Calculated properties

We ran r2SCAN+rVV10 on the (110) surface of WCr5 (space group C2/m) (11.0 Å film) and found that its workfunction is 4.26 eV.
We ran r2SCAN+rVV10 on monoclinic PaAgK2Se4 (space group P2/m, monoclinic) and found that its average volume per atom is 27.9 Å³ per atom.
We ran r2SCAN+rVV10 on monoclinic GeTa2O6 (space group Cc, monoclinic) and found that its K_0 is 126 GPa.
We ran DFT (r2SCAN) on platinum on the rhodium site (PtRh) in tetragonal PdRh2Sb (space group I4/mmm, tetragonal) (1/16 substitution) and found that its unit-cell edge length a is 4.159 Å, its lattice parameter c is 7.165 Å, its ⟨d⟩ from the doped site to its 12 NNs is 2.825 Å and its relative change in volume per atom is 0.393 %.
When trigonal Sn6Ag4AuCo (space group P-3m1, trigonal) is calculated with DFT (r2SCAN), the theoretical density is 8.855 g cm⁻³, the mean nearest-neighbour distance is 2.751 Å, the unit-cell edge length a is 4.239 Å, the lattice parameter c is 16.87 Å and the Ag-site bond length averaged over the 8 nearest neighbours is 2.864 Å.
We ran DFT (r2SCAN) on tetragonal Al4Ga4Fe4Sc (space group I4/mmm, tetragonal) and found that its stiffness matrix element C11 is 249 GPa, its stiffness matrix element C12 is 46.2 GPa, its stiffness matrix element C13 is 38.5 GPa, its stiffness matrix element C33 is 214 GPa, its stiffness matrix element C44 is 68.9 GPa and its stiffness matrix element C66 is 69.6 GPa.
We ran r2SCAN+rVV10 on Ga4SnSb2Te (space group I-42m) (at 600 K) and found that its median heat-carrier MFP is 90 nm, its v_median of heat-carrying phonons is 2.1 km s⁻¹ and its median phonon lifetime (heat-carrying modes) is 46 ps.
We ran hybrid DFT (HSE06) on interstitial Bi in Bi2Mg4O9 (space group P-3c1) (remark: further charges may be stable) and found that its transition level (+4/+3) above E_v is 0.60 eV, its transition level (+4/+3) below E_c is 2.25 eV, its triple donor level (+3/+2) above E_v is 1.73 eV, its triple donor level (+3/+2) below E_c is 1.11 eV, its double donor level (+2/+1) above E_v is 2.42 eV and its double donor level (+2/+1) below E_c is 0.43 eV.
When CuPSe (space group Pnma) is calculated with DFT (r2SCAN), the unit-cell edge length a is 11.52 Å, the unit cell dimension b is 3.722 Å and the lattice parameter c is 5.413 Å.
When monoclinic Ti2Sc4Si3N3 (space group C2/c, monoclinic) is calculated with DFT (r2SCAN), the shortest Ti–N bond length is 2.09 Å, the shortest Sc–N bond length is 2.22 Å and the closest Si–Si contact distance is 2.52 Å.
When the complex formed by zinc on the aluminum site and a vacant aluminum site (ZnAl–VAl) in α-alumina (space group R-3c, rhombohedral) is calculated with PBE0 (remark: Zn_Al–v_Al(0) can rearrange into a lower defect; Zn_Al–v_Al can rearrange into a lower defect; the host may rearrange around v_Al(+1); v_Al can rearrange into a lower defect), the pair binding energy for Zn(Al)^{-1} + Va(Al)^{+1} -> (Zn(Al)-Va(Al))^{0} (energy cost of separating the pair) is 0.62 eV.
When triclinic ordered PdTe0.5Se0.5S (space group P1, triclinic) (ε_biax = -0.5% in the (001) plane) is calculated with DFT (PBEsol), the average volume per atom is 21.2 Å³ per atom.
When orthorhombic HfPuLiS4 (space group Imma, orthorhombic) is calculated with DFT (r2SCAN), the site-resolved magnetic moment (Pu) is 4.68 μ_B and the site-resolved magnetic moment (Hf) is 0.03 μ_B.
We ran DFT (r2SCAN) on the (010) face of orthorhombic Zn2MoHf3 (space group Cmmm, orthorhombic) and found that its specific surface energy is 1.97 J/m2.
We ran DFT (PBEsol) on tetragonal Pd5Zr3 (space group P4/mmm, tetragonal) and found that its average volume per atom is 17.1 Å³ per atom.
We ran DFT (r2SCAN) on monoclinic Pd3Ni2 (space group C2/c, monoclinic) and found that its μ_0M is 0.47 T and its spin polarization ratio at the Fermi level is -74 %.
We ran DFT (r2SCAN) on FeCo3Ge (space group Cmcm) and found that its modulus of rigidity is 97 GPa.
When tellurium on the antimony site (TeSb) in orthorhombic AuNa2Sb (space group Cmcm, orthorhombic) (at the chemical potential limit most favorable to the defect) is calculated with r2SCAN+rVV10 with HSE06 band edges (remark: further charges may be stable), the defect formation energy of the +1 charge state for E_F at the valence band edge is 0.13 eV and the defect formation energy of the 0 charge state for E_F at the valence band edge is 0.79 eV.
When rhombohedral K3B12H12I (space group R-3m, rhombohedral) is calculated with hybrid DFT (HSE06), the computed minimum direct band gap is 5.92 eV, the computed band gap in the presence of spin-orbit coupling is 5.65 eV and the computed spin-orbit-corrected direct band-gap energy is 5.69 eV.
When orthorhombic La3SbP2 (space group Immm, orthorhombic) is calculated with r2SCAN+rVV10, the stiffness matrix element C44 is 28.4 GPa, the stiffness matrix element C55 is 68.2 GPa and the stiffness matrix element C66 is 30.0 GPa.
Measurements on unstrained Ag2ZnSiS4 (Pc) find an optical gap of 3.28 eV. We ran r2SCAN+D3(BJ)-ATM on Ag2ZnSiS4 (space group Pc) (+3% biaxial strain in the (010) plane) and found that its computed energy gap is 2.08 eV.
When triclinic manganese(III) carbonate (Mn2(CO3)3) (space group P1, triclinic) is calculated with r2SCAN+U shifted to the HSE06 gap, the principal refractive index at 589 nm (axis inclined 62° to c) is 1.76, the refractive index at 589 nm in a direction 17° from the a axis is 1.93 and the refractive index n at 35° from [010] (λ = 589 nm) is 2.12.
We ran DFT (r2SCAN) on tetragonal Ti3Eu2Na2O10 (space group I4/mmm, tetragonal) and found that its R at λ = 450 nm is 15 %, its R at λ = 550 nm is 12 %, its R at λ = 633 nm is 11 % and its R at λ = 650 nm is 11 %.
We ran DFT (r2SCAN) on MnFe6Co5 (space group Cmmm) and found that its modulus of rigidity is 100 GPa, its modulus of elasticity is 254 GPa, its Poisson's ratio ν is 0.27, its theoretical density is 8.20 g cm⁻³, its inverse volume compressibility is 180 GPa and its universal anisotropic index is 0.65.